{"formula": "tetragonal SrSnO3", "sg": "I4/mcm", "xc": "DFT (r2SCAN)", "unit-cell volume [Å³]": 265.0, "number of atoms in the cell": 20}
{"formula": "Cd₄Sb₂Se", "sg": "I4/mmm", "xc": "PET-OMAD-S (machine-learned potential)", "unit-cell volume (Z = 2) [Å³]": 401.4, "volume per atom [Å³]": 28.67}
{"formula": "manganese nickel germanide (MnNi₂Ge₂)", "sg": "Cmcm", "xc": "PET-OMat-S (machine-learned potential)", "unit-cell volume [Å³]": 281.7, "number of atoms in the cell": 20}
{"formula": "scandium niobium selenide (ScNbSe₄)", "sg": "P6̄m2", "xc": "vdW-DF", "unit-cell volume (Z = 1) [Å³]": 157.5, "volume per atom [Å³]": 26.25}
{"formula": "V3S", "sg": "I-42m", "xc": "DFT (PBEsol)", "unit-cell volume (Z = 8) [Å³]": 391.0, "volume per atom [Å³]": 12.22}
{"formula": "gallium sulfide (GaS)", "sg": "C2/m", "xc": "DFT (r2SCAN)", "unit-cell volume (24 atoms) [Å³]": 553.0, "volume per atom [Å³]": 23.04}
{"formula": "zirconium hafnium oxide (ZrHfO₄)", "sg": "I4₁/a", "xc": "DFT (PBE)", "unit-cell volume [Å³]": 274.5, "number of formula units Z": 4, "volume per atom [Å³]": 11.44}
{"formula": "strontium indium phosphide (SrInP)", "sg": "Pnma", "xc": "r²SCAN+rVV10", "unit-cell volume (12 atoms) [Å³]": 328.4}
{"formula": "CuBiO2", "sg": "P4mm", "xc": "PBE+D4", "unit-cell volume (4 atoms) [Å³]": 56.70}
{"formula": "YCr2SbO8", "sg": "P21", "xc": "r²SCAN+U", "unit-cell volume (24 atoms) [Å³]": 326.4}
{"formula": "inverse perovskite InSc₃N", "xc": "LAK", "unit-cell volume [Å³]": 91.93, "number of atoms in the cell": 5, "volume per atom [Å³]": 18.39}
{"formula": "cubic perovskite RbGeI₃", "xc": "r²SCAN+rVV10", "unit-cell volume (5 atoms) [Å³]": 200.0}
{"formula": "Kr", "sg": "R3̄m", "xc": "rVV10", "remark": "doubtful: two programs disagree under rVV10", "unit-cell volume (hexagonal axes) [Å³]": 377.6, "number of atoms in the cell": 9}
{"formula": "calcium magnesium nitride (CaMg₂N₂)", "sg": "P3̄m1", "xc": "DFT (PBEsol)", "unit-cell volume [Å³]": 65.12, "number of formula units Z": 1}
{"formula": "HfSi2", "sg": "Immm", "xc": "DFT (PBEsol)", "unit-cell volume [Å³]": 94.06, "number of formula units Z": 2}
{"formula": "niobium tungsten vanadium carbide (Nb₂WV₃C₃)", "sg": "R3", "xc": "DFT (PBEsol)", "unit-cell volume (hexagonal axes) [Å³]": 323.3, "number of atoms in the cell": 27}
{"formula": "Ag₂SbGaTe₄", "sg": "Ama2", "xc": "PET-MAD-S 1.6 (machine-learned potential)", "unit-cell volume (Z = 4) [Å³]": 1084}
{"formula": "LaCmBr₃Cl₃", "sg": "P6̄", "xc": "DFT (PBEsol)", "unit-cell volume [Å³]": 215.4, "number of atoms in the cell": 8}
{"formula": "Fe₃SrGe₄O₁₂", "sg": "C2", "xc": "PBE+U", "unit-cell volume [Å³]": 516.0, "number of atoms in the cell": 40, "volume per atom [Å³]": 12.90}
{"formula": "magnesium mercury cadmium selenide (MgHgCd₂Se₄)", "sg": "I4̄2m", "xc": "DFT (r2SCAN)", "unit-cell volume [Å³]": 453.4, "number of formula units Z": 2, "volume per atom [Å³]": 28.34}
{"formula": "lithium copper rhodium sulfide (Li₂CuRh₃S₆)", "sg": "R3̄", "xc": "PET-OMat-S (machine-learned potential)", "unit-cell volume (hexagonal axes) [Å³]": 562.3, "number of formula units Z": 3}
{"formula": "SnPAsO₆", "sg": "P312", "xc": "DFT (r2SCAN)", "unit-cell volume (Z = 1) [Å³]": 105.0}
{"formula": "Ti₂CF₂ MXene", "xc": "r²SCAN+rVV10", "unit-cell volume (5 atoms) [Å³]": 55.50, "volume per atom [Å³]": 11.10}
{"formula": "BaSrCu intermetallic", "sg": "I4mm", "xc": "PET-MAD-S 1.6 (machine-learned potential)", "unit-cell volume (Z = 2) [Å³]": 225.4}